PBE0 run on trigonal SnPbMgS3 (P3m1, no. 156) finished: atomic volume = 22.9 Å3/atom
DD-RSH-CAM run on corundum-type Ta2Mg4O9, lithium replacing magnesium (LiMg), Wyckoff position 4d (1/3, 2/3, 0.31) finished: zero-phonon line for electron capture in charge state 0 = 5.68 eV, E_rel (e⁻ capture at q = 0) = 1.87 eV, average phonon energy for electron capture in charge state 0 = 60 meV, lower bound to the Huang-Rhys S factor for electron capture at a centre in charge state 0 = 31.4, classical electron capture barrier for charge state 0 = 1.94 eV, emission peak energy for radiative electron capture in charge state 0 = 3.81 eV